1. BiHgAg2 (F-43m, no. 216): revPBE unit cell volume (16 atoms) 382.9 Å³
2. Al8YK (C2/m, no. 12): PET-OMat-S (machine-learned potential) conventional cell volume (Z = 2) 430.9 Å³
3. Bi3RuCo5Mn3 (Imm2, no. 44): r²SCAN volume of the unit cell (24 atoms) 352.3 Å³
4. InHf5 (P4/mmm, no. 123): r2SCAN+SOC unit-cell volume 132.3 Å³, number of formula units Z 1
5. chalcopyrite copper gallium disulfide (I-42d, no. 122): PBE0-1/3 cell volume V 301.8 Å³, number of formula units Z 4, volume per atom 18.86 Å³
6. Li6NCl3 (P-3m1, no. 164): r²SCAN cell volume 140.2 Å³, number of atoms in the cell 10
7. Cs2AgAlH6 (Fm-3m): SevenNet-l3i5 (machine-learned potential) unit-cell volume (Z = 4) 624.4 Å³
8. NiPdCoSi6 (Imm2, no. 44): r²SCAN unit-cell volume 245.5 Å³, number of formula units Z 2
9. NbLi3SeTe3 (R3m, no. 160): AM05 conventional cell volume (hexagonal axes, Z = 3) 629.8 Å³, volume per atom 26.24 Å³
10. WTi2SeTe5 (Cm, no. 8): r2SCAN+rVV10 unit-cell volume (Z = 2) 470.5 Å³
11. dicobalt phosphide (P-6, no. 174): r²SCAN volume of the unit cell 95.49 Å³, number of formula units Z 3, volume per atom 10.61 Å³
12. Hf4AsC2S (P-6m2, no. 187): MACE-MPA-0 (machine-learned potential) conventional cell volume (Z = 1) 123.0 Å³, volume per atom 15.37 Å³